Computed values

Calculations on IrSi₆₄ [R3̄m] with r²SCAN yield a ΔHf of 0.0 eV atom⁻¹.
With r²SCAN, we obtain for Bi at the Ti position in Ti₃AlC [R3̄m] (substitution level 1/21) an a-axis lattice constant of 5.959 angstrom, a c lattice constant of 7.278 angstrom, a mean dopant–neighbour distance over the 2 closest atoms of 2.366 angstrom and a volume change per atom of 2.644 %.
With HSE06, we obtain for BiGaS₃ [Ama2] a calculated minimum direct band gap of 2.51 eV and a calculated band gap with SOC of 1.95 eV.
Calculations on Sr₆AlFeO₂ [Fm3̄m] with SevenNet-l3i5 (machine-learned potential) yield a volume of 28 Å^3/atom.